Computed values

| formula | symmetry | theory | remark | result |
|---|---|---|---|---|
| KBaAuTe | P4/nmm | r²SCAN | - | cell volume (8 atoms) 282.1 Å³ |
| Ba₂LaBiO₆ | C2/m | SOGGA | - | cell volume 332.5 Å³; number of formula units Z 2 |
| SnSi₆C | P3m1 | GFN1-xTB (tight binding) | - | cell volume (Z = 1) 157.9 Å³ |
| rhombohedral Sb | R-3m | PBE | - | cell volume (hexagonal axes) 189.2 Å³; number of atoms in the cell 6 |
| Ca₂Pd₂Li | Immm | HSE06 | - | cell volume (Z = 2) 218.7 Å³ |
| Sr₃Fe₂RhO₉ | P-3m1 | r2SCAN+U | - | cell volume 182.2 Å³; number of atoms in the cell 15 |
| Hf8Rh2AgAu | I4/mmm | HSEsol | - | cell volume 460.5 Å³; number of atoms in the cell 24 |
| HfTa5Nb6 | Immm | r²SCAN | - | cell volume 440.2 Å³; number of formula units Z 2 |
| P₂Ir₂O₇ | Fd-3m | r²SCAN | - | cell volume (Z = 8) 933.3 Å³ |
| CuPt-ordered InGaAs2 | R3m | PET-MAD-S 1.6 (machine-learned potential) | - | cell volume (hexagonal axes, 12 atoms) 307.9 Å³ |
| NaPbRhH₆ | F-43m | AM05 | - | cell volume 399.3 Å³; number of formula units Z 4 |
| PdSb₃ | Im-3 | PBEsol | - | cell volume 837.2 Å³; number of formula units Z 8 |
| B6N5As | Cm | PBEsol | - | cell volume 168.5 Å³; number of formula units Z 2 |
| AuS₂Cl | C222₁ | HSE06+D3 | - | cell volume 403.8 Å³; number of formula units Z 4 |
| IrPd | P4/mmm | MACE-MPA-0 (machine-learned potential) | - | cell volume (Z = 1) 29.39 Å³ |
| Cs₂CeNdS₄ | P-3m1 | r2SCAN+rVV10 | - | cell volume 248.7 Å³; number of formula units Z 1 |
| Ta₂B | I4/mcm | PBEsol | - | cell volume 160.5 Å³; number of formula units Z 4 |
| V₆FeRu | Pm-3 | r²SCAN | - | cell volume (Z = 1) 103.9 Å³ |
| Ba₃LaTi₂O₉ | P-3m1 | r²SCAN | - | cell volume 226.6 Å³; number of atoms in the cell 15 |
| NbPtAl₂ | Pmc2₁ | PBEsol | - | cell volume (8 atoms) 124.6 Å³ |
| HfPtO4 | I41md | PBEsol | - | cell volume (Z = 4) 281.0 Å³ |
| Ca₂Sc₂Sn₂O | I4/mmm | r²SCAN | - | cell volume 323.3 Å³; number of formula units Z 2; volume per atom 23.09 Å³ |
| CsBCl₄ | I4₁/amd | r2SCAN+rVV10 | - | cell volume 689.8 Å³; number of formula units Z 4 |
| Heusler Co₂FeSi | - | r²SCAN | - | cell volume 175.7 Å³; number of formula units Z 4 |
| VFe₂Rh | F-43m | r²SCAN | - | cell volume 204.6 Å³; number of atoms in the cell 16 |
| Ba₂Mg₂As₂O | I4/mmm | MACE-MPA-0 (machine-learned potential) | - | cell volume 334.5 Å³; number of atoms in the cell 14; volume per atom 23.90 Å³ |
| Sr₅C₂Te | Cm | r²SCAN | - | cell volume (Z = 2) 622.7 Å³ |
| MoCo | R-3m | EAM (force field) | not the ground state | cell volume (hexagonal axes) 84.20 Å³; number of formula units Z 3 |
| wurtzite SiGe | P6₃mc | GFN1-xTB (tight binding) | - | cell volume (4 atoms) 92.63 Å³ |
| TiZr₂TaSe₈ | C2/m | PBE+D3(BJ) | - | cell volume (24 atoms) 539.3 Å³ |
| NaCl3 | R-3m | PBEsol+D3(BJ) | - | cell volume (hexagonal axes) 326.7 Å³; number of atoms in the cell 12 |
| TaNbNi | Fmmm | HSEsol | - | cell volume (24 atoms) 362.4 Å³ |